Computed values

| Compound | Symmetry | Theory | Result |
|---|---|---|---|
| C6H10Br2Cl2CuN8 | P21/c | r2SCAN+rVV10 | mean atoms-in-molecules (AIM) basin volume for Cu 11.3 Å^3; mean atoms-in-molecules (AIM) basin volume for C 8.1 Å^3; mean atoms-in-molecules (AIM) basin volume for N 12.0 Å^3; mean atoms-in-molecules (AIM) basin volume for H 5.4 Å^3; mean atoms-in-molecules (AIM) basin volume for Br 33.4 Å^3; mean atoms-in-molecules (AIM) basin volume for Cl 29.0 Å^3 |
| C7H6BNO2 | P21/c | r2SCAN+rVV10 | mean atoms-in-molecules (AIM) basin volume for C 10.6 Å^3; mean atoms-in-molecules (AIM) basin volume for H 4.6 Å^3; mean atoms-in-molecules (AIM) basin volume for B 2.0 Å^3; mean atoms-in-molecules (AIM) basin volume for O 18.5 Å^3; mean atoms-in-molecules (AIM) basin volume for N 21.0 Å^3 |
| orthorhombic La$_3$Pd$_3$Pt | Imm2 | r2SCAN meta-GGA | mean atoms-in-molecules (AIM) basin volume for La 22.5 Å^3; mean atoms-in-molecules (AIM) basin volume for Pd 25.8 Å^3; mean atoms-in-molecules (AIM) basin volume for Pt 26.2 Å^3 |
| rhombohedral La$_3$Pt$_8$Zn | R3m | r2SCAN meta-GGA | mean atoms-in-molecules (AIM) basin volume for La 19.4 Å^3; mean atoms-in-molecules (AIM) basin volume for Pt 19.8 Å^3; mean atoms-in-molecules (AIM) basin volume for Zn 15.9 Å^3 |
| GaBr2 | R3c | r2SCAN+rVV10 | mean atoms-in-molecules (AIM) basin volume for Ga 18.6 Å^3; mean atoms-in-molecules (AIM) basin volume for Br 36.5 Å^3 |
| cubic Cs$_2$MnVBr$_6$ | Fm$\bar{3}$m | r2SCAN+U+rVV10 | mean atoms-in-molecules (AIM) basin volume for Cs 36.2 Å^3; mean atoms-in-molecules (AIM) basin volume for Mn 12.1 Å^3; mean atoms-in-molecules (AIM) basin volume for V 12.5 Å^3; mean atoms-in-molecules (AIM) basin volume for Br 34.7 Å^3 |
| C10H10ClNO | P21 | r2SCAN+rVV10 | mean atoms-in-molecules (AIM) basin volume for C 10.1 Å^3; mean atoms-in-molecules (AIM) basin volume for H 5.7 Å^3; mean atoms-in-molecules (AIM) basin volume for O 17.1 Å^3; mean atoms-in-molecules (AIM) basin volume for N 10.4 Å^3; mean atoms-in-molecules (AIM) basin volume for Cl 34.8 Å^3 |
| Sr2NiNbO6 | C2/m | r2SCAN+U | mean atoms-in-molecules (AIM) basin volume for Sr 15.6 Å^3; mean atoms-in-molecules (AIM) basin volume for Ni 7.5 Å^3; mean atoms-in-molecules (AIM) basin volume for Nb 8.6 Å^3; mean atoms-in-molecules (AIM) basin volume for O 12.3 Å^3 |
| Hg3SnSe2F6 | P-3m1 | r2SCAN+rVV10 | mean atoms-in-molecules (AIM) basin volume for Hg 27.5 Å^3; mean atoms-in-molecules (AIM) basin volume for Sn 9.3 Å^3; mean atoms-in-molecules (AIM) basin volume for Se 27.2 Å^3; mean atoms-in-molecules (AIM) basin volume for F 15.2 Å^3 |
| tetragonal Sc$_2$InSb | I$\bar{4}$m2 | r2SCAN meta-GGA | mean atoms-in-molecules (AIM) basin volume for Sc 13.2 Å^3; mean atoms-in-molecules (AIM) basin volume for In 30.4 Å^3; mean atoms-in-molecules (AIM) basin volume for Sb 34.2 Å^3 |
| hexagonal La$_6$FeAl$_2$ | P$\bar{6}$2m | r2SCAN meta-GGA | mean atoms-in-molecules (AIM) basin volume for La 28.8 Å^3; mean atoms-in-molecules (AIM) basin volume for Fe 29.4 Å^3; mean atoms-in-molecules (AIM) basin volume for Al 36.3 Å^3 |
| monoclinic AgSeS | P2/m | r2SCAN meta-GGA | mean atoms-in-molecules (AIM) basin volume for Ag 18.2 Å^3; mean atoms-in-molecules (AIM) basin volume for Se 25.0 Å^3; mean atoms-in-molecules (AIM) basin volume for S 22.6 Å^3 |
| hexagonal PrPt$_5$ | P6/mmm | r2SCAN meta-GGA | mean atoms-in-molecules (AIM) basin volume for Pr 19.0 Å^3; mean atoms-in-molecules (AIM) basin volume for Pt 18.4 Å^3 |
| orthorhombic Tb$_3$Cu$_4$Sn$_4$ | Immm | r2SCAN meta-GGA | mean atoms-in-molecules (AIM) basin volume for Tb 18.1 Å^3; mean atoms-in-molecules (AIM) basin volume for Cu 16.3 Å^3; mean atoms-in-molecules (AIM) basin volume for Sn 26.7 Å^3 |
| ScRuSi | P-62m | r2SCAN meta-GGA | mean atoms-in-molecules (AIM) basin volume for Sc 9.9 Å^3; mean atoms-in-molecules (AIM) basin volume for Ru 19.7 Å^3; mean atoms-in-molecules (AIM) basin volume for Si 16.5 Å^3 |
| hexagonal Ta$_2$CrB$_6$ | P6/mmm | r2SCAN meta-GGA | mean atoms-in-molecules (AIM) basin volume for Ta 11.2 Å^3; mean atoms-in-molecules (AIM) basin volume for Cr 8.6 Å^3; mean atoms-in-molecules (AIM) basin volume for B 8.0 Å^3 |